Crystal; Space group; Method; Result
HNaO4Se; P21/c; MACE-MPA-0+D3(BJ) (machine-learned potential); "unit cell volume 371.1 Å³; number of formula units Z 4; volume per atom 13.25 Å³"
B4PtRh4Sr2; Fmmm; r²SCAN; "unit cell volume 633.2 Å³; number of formula units Z 4; volume per atom 14.39 Å³"
beta-CdO3Te; -; rev-vdW-DF2; "unit cell volume 1201 Å³; number of atoms in the cell 80"
CoIr2; P-3m1; HSE06; unit cell volume (Z = 1) 40.78 Å³
Cd2PdSm6; P-62m; r²SCAN; unit cell volume (9 atoms) 261.6 Å³
BAlSb2; R3m; MACE-MPA-0 (machine-learned potential); "unit cell volume (hexagonal axes) 286.5 Å³; number of atoms in the cell 12; volume per atom 23.88 Å³"
Hf3P2S3; P-62m; PBE; unit cell volume (8 atoms) 155.4 Å³
Be13C5N2; Amm2; r²SCAN; "unit cell volume 281.6 Å³; number of formula units Z 2"
ordered In0.75Ga0.25Sb; P-43m; r²SCAN+rVV10; "unit cell volume 252.2 Å³; number of atoms in the cell 8"
F2O6P2Te; P-3; optPBE-vdW; unit cell volume (Z = 1) 160.6 Å³
K2AgSbF6; Fm-3m; PBEsol; "unit cell volume 744.4 Å³; number of atoms in the cell 40"
Dy2Ga3Rh; Cm; r²SCAN; "unit cell volume 234.0 Å³; number of formula units Z 2; volume per atom 19.50 Å³"